Crystal; Space group; Method; Result
orthorhombic Pb₂Pt₃Te₂; No. 59; r2SCAN+rVV10; unit cell volume (Z = 2) 340.9 Å³
rhombohedral CdLi₄P₂; No. 166; DFT (PBE); unit cell volume (hexagonal axes, Z = 3) 402.9 Å³
tetragonal Br₆PbRb₂; No. 87; DFT (r2SCAN); cell volume V (18 atoms) 642.4 Å³
monoclinic S₂Te₂WZr; No. 6; PBE+D3(BJ); unit-cell volume (12 atoms) 280.9 Å³
rhombohedral GeRu₄Si₃; No. 146; DFT (r2SCAN); "volume of the conventional unit cell (hexagonal axes) 320.9 Å³; number of formula units Z 3"
trigonal C₅Hf₂Si₃; No. 156; PET-OMAD-S+D3(BJ) (machine-learned potential); "cell volume (10 atoms) 122.2 Å³; volume per atom 12.22 Å³"
trigonal Cu₂F₆Mn; No. 164; DFT (PBE); "cell volume (9 atoms) 194.6 Å³; volume per atom 21.62 Å³"
orthorhombic FeIrN₄; No. 18; HSEsol; "unit-cell volume 96.42 Å³; number of atoms in the cell 12"